{"formula": "LiIO3", "sg": "P63", "xc": "DFT-r2SCAN", "unit-cell volume (10 atoms) [Å³]": 133.6}
{"formula": "K2Mg2AsP", "sg": "Pmna, #53", "xc": "DFT-HSE06", "unit-cell volume (24 atoms) [Å³]": 622.8, "volume per atom [Å³]": 25.95}
{"formula": "Sc2InAlO6", "sg": "R3, #146", "xc": "DFT-PBE", "unit-cell volume (hexagonal axes) [Å³]": 342.6, "number of formula units Z": 3}
{"formula": "Z phase (TaCrN)", "xc": "SCAN", "unit-cell volume [Å³]": 65.49, "number of atoms in the cell": 6}
{"formula": "YAgZnAl2", "sg": "I4mm, #107", "xc": "DFT-PBEsol", "unit-cell volume [Å³]": 187.1, "number of atoms in the cell": 10}
{"formula": "Mg2Al2O5", "sg": "C2/m, #12", "xc": "DFT-r2SCAN", "unit-cell volume (Z = 4) [Å³]": 339.1}
{"formula": "Al2Ga2Te2SeS", "sg": "P3m1, #156", "xc": "PBE+D3(BJ)", "unit-cell volume (8 atoms) [Å³]": 212.8}
{"formula": "CaAu2", "sg": "Fd-3m, #227", "xc": "DFT-r2SCAN", "unit-cell volume [Å³]": 509.5, "number of formula units Z": 8}
{"formula": "hcp Ni", "sg": "P63/mmc", "xc": "DFT-PBE", "unit-cell volume [Å³]": 21.83, "number of atoms in the cell": 2, "volume per atom [Å³]": 10.91}
{"formula": "Cs2PtHgBr6", "sg": "I4/mmm, #139", "xc": "DFT-PBEsol", "unit-cell volume [Å³]": 664.8, "number of atoms in the cell": 20}
{"formula": "LiSrCa2", "sg": "F-43m", "xc": "DFT-PBE", "unit-cell volume (Z = 4) [Å³]": 654.6, "volume per atom [Å³]": 40.91}
{"formula": "Cd3B2Ge3C2", "sg": "P-6m2, #187", "xc": "SevenNet-l3i5 (machine-learned potential)", "unit-cell volume (Z = 1) [Å³]": 155.0}